Calculated properties

Crystal, Space group, Theory, Result
P-3m1 MgI2(0001) on Pnma YScO3(110), -, r2SCAN+rVV10, work of separation 0.26 J/m²; shortest distance across 3.17 Å; interface dipole 0.03 eV
rhombohedral IrRh₂CoAl₄ intermetallic, R3̄m, MACE-MPA-0 (machine-learned potential), energy of formation -0.9 eV/atom
hexagonal gadolinium zinc aluminum sulfide (Gd₃ZnAlS₇), P6₃, r²SCAN, theoretical least direct gap 2.57 eV
Ta5Ge3, I4/mcm, r²SCAN, volume 16 Å³/atom